First-principles data

Q: What does MACE-MPA-0 (machine-learned potential) give for tetragonal MgPd4Ag4 (I4/mmm, tetragonal)?
A: The volume of the unit cell is 299.1 Å³ and the number of formula units Z is 2.

Task: estimate the HSE06+D3(BJ) result for tetragonal Nb3Te2 (I4/mmm, tetragonal).
Answer: volume of the unit cell 204.0 Å³ and number of atoms in the cell 10

Task: estimate the LDA result for B2 NiGa (Pm-3m, cubic).
Answer: volume of the unit cell (Z = 1) 22.93 Å³

Task: estimate the r2SCAN result for rhombohedral Li4Tb3BiS8 (R-3m, rhombohedral).
Answer: volume of the unit cell (hexagonal axes, 48 atoms) 1001 Å³